DFT results

Ag9 Au2 Mn1 (space group P4/mmm) was studied in revTPSS, where its magnetic moment equals 0.35 μ_B/atom.
In1 N6 W2 Y1 (space group Pmc2$_1$) was studied in r²SCAN, where its magnetic moment equals 0.00 μ_B/atom.
VO2 (space group C2/m) (on the lattice of MnO2) was studied in HSE, where its magnetic moment equals 0.33 μ_B/atom.
Within r2SCAN+rVV10, Cr1 Se3 Si1 (space group R$\bar{3}$) is found to have a magnetic moment of 0.60 μ_B/atom.
O6 Sb1 Sc1 Sr2 (space group P2$_1$/c) was studied in r²SCAN, where its magnetic moment equals 0.00 μ_B/atom.
B2 La3 Ni13 (space group P6/mmm) was studied in r²SCAN, where its magnetic moment equals 0.00 μ_B/atom.
Na2ReBr6 (space group R-3) was studied in r2SCAN+rVV10, where its magnetic moment equals 0.00 μ_B/atom.
Ce1 Rb3 Sc2 Se6 (space group C2/m) was studied in r2SCAN+rVV10, where its magnetic moment equals 0.08 μ_B/atom.
Within r²SCAN, Fe1 Rh1 V1 Zn1 (space group F$\bar{4}$3m) is found to have a magnetic moment of 0.00 μ_B/atom.
Within r2SCAN+rVV10, Li4ZnGe2TeSe6 (space group Cc) is found to have a magnetic moment of 0.00 μ_B/atom.
Within r²SCAN, V5Mo2Cr (space group Pbam) is found to have a magnetic moment of 0.00 μ_B/atom.
Cu3 F12 Li4 Sr1 (space group Im$\bar{3}$) was studied in r²SCAN, where its magnetic moment equals 0.15 μ_B/atom.
Within HSE, Cu16Cd7MnSi8S32 (space group Cm) (remark: the magnetic order is undecided) is found to have a magnetic moment of 0.08 μ_B/atom.
B2 Hf1 Ni5 O10 (space group Pnma) was studied in r2SCAN+U, where its magnetic moment equals 0.00 μ_B/atom.
Ag2VO2(AsO4) (space group P-1) was studied in r²SCAN, where its magnetic moment equals 0.00 μ_B/atom.
Within r2SCAN+rVV10, Co1 Mn1 Y2 (space group R3m) is found to have a magnetic moment of 0.00 μ_B/atom.
Within r2SCANh, Ag1 La1 O2 (space group R$\bar{3}$m) is found to have a magnetic moment of 0.00 μ_B/atom.
Within r2SCAN+rVV10, Hf1 Te2 (space group R$\bar{3}$m) is found to have a magnetic moment of 0.00 μ_B/atom.
Within r2SCAN+U, Cu2 F9 Ni1 Rb3 (space group P$\bar{3}$m1) is found to have a magnetic moment of 0.00 μ_B/atom.
Within r²SCAN, As1 Ni2 Sc5 (space group I4/mcm) is found to have a magnetic moment of 0.00 μ_B/atom.
Within TASK, Fe2 Mg1 O9 Sr3 (space group P3m1) is found to have a magnetic moment of 0.00 μ_B/atom.
Cr1 Ga2 Rh4 Y1 (space group P4/mmm) was studied in r²SCAN, where its magnetic moment equals 0.00 μ_B/atom.
Ba1 Bi2 O4 (space group C2/m) was studied in r2SCAN+U, where its magnetic moment equals 0.00 μ_B/atom.
Within r²SCAN, As4 Be2 Si1 Sn1 (space group I$\bar{4}$) is found to have a magnetic moment of 0.00 μ_B/atom.
Within r²SCAN, O12 Sn4 Ti1 Zr3 (space group P1) is found to have a magnetic moment of 0.00 μ_B/atom.
Within HSE12s, Ga1 Mn6 Si5 Zr1 (space group P$\bar{6}$m2) is found to have a magnetic moment of 1.77 μ_B/atom.
Fe1 Ir1 (space group P$\bar{6}$m2) was studied in r²SCAN, where its magnetic moment equals 0.00 μ_B/atom.
Bi (space group I-43d) was studied in r2SCAN+rVV10, where its magnetic moment equals 0.00 μ_B/atom.
UIr3B2 (space group P6/mmm) was studied in GGA-PBEsol, where its magnetic moment equals 0.32 μ_B/atom.
Au2 Zr1 (space group I4/mmm) was studied in r²SCAN, where its magnetic moment equals 0.10 μ_B/atom.
Ca9 Fe2 N8 (space group C2/m) was studied in r²SCAN, where its magnetic moment equals 0.00 μ_B/atom.
Bi2 In1 S4 (space group R$\bar{3}$m) was studied in r2SCAN+rVV10, where its magnetic moment equals 0.00 μ_B/atom.